Computed values

fcc Ti; PBEsol; unit cell volume: 67.22 Å³; number of atoms in the cell: 4
As1 S2 Sr3 in P-62m, no. 189; HSEsol; unit cell volume: 335.6 Å³; number of formula units Z: 2
CsCaI3 in Cmcm; PBEsol; volume of the conventional unit cell (Z = 4): 848.5 Å³
O3 Sn1 Ti1 in I4/m, no. 87; r2SCAN+rVV10; unit cell volume: 563.2 Å³; number of atoms in the cell: 40
C1 Fe2 Si3 Ta3 in P6_3/mcm, no. 193; PBE; unit-cell volume: 234.4 Å³; number of formula units Z: 2
Cs2 Pd2 Rb1 S4 Tl1 in Cm, no. 8; PET-OMAD-S+D3(BJ) (machine-learned potential); unit cell volume: 500.7 Å³; number of formula units Z: 2
Al1 N1 Ti2 in P6_3/mmc, no. 194; vdW-DF2; unit-cell volume (Z = 2): 110.2 Å³
Al2 As3 In2 N1 in P3m1, no. 156; HSE06; conventional cell volume (Z = 1): 177.5 Å³
Ta2NbN3 in P-62m; r2SCAN; unit-cell volume (Z = 1): 68.22 Å³; volume per atom: 11.37 Å³
Al2 Co1 Mn2 Pr1 in Pmma, no. 51; PBE; cell volume: 214.2 Å³; number of atoms in the cell: 12
Al1 As2 Ti1 in P-4m2, no. 115; SevenNet-l3i5 (machine-learned potential); cell volume V (Z = 1): 97.30 Å³
I6 In2 K1 Y1 in R3, no. 146; PBEsol; cell volume (hexagonal axes): 1326 Å³; number of formula units Z: 3; volume per atom: 44.19 Å³
Ga1 N2 Sc1 in P-4m2, no. 115; PBE; unit cell volume: 52.94 Å³; number of formula units Z: 1
Mg2Sc3Cu in P4/mmm; r2SCAN; conventional cell volume (6 atoms): 127.9 Å³
Na4O12IBr3 in R3; MACE-MPA-0 (machine-learned potential); conventional cell volume (hexagonal axes): 972.1 Å³; number of formula units Z: 3
Cs2 Hg1 Se2 in Pbam, no. 55; r2SCAN; cell volume V: 418.0 Å³; number of atoms in the cell: 10; volume per atom: 41.80 Å³